Computed values

lanthanum monogermanide (LaGe) (No. 63) by r²SCAN, harmonic, at constant volume => lattice specific heat at 298 K in the harmonic approximation (r2SCAN) 48.4 J/(mol K)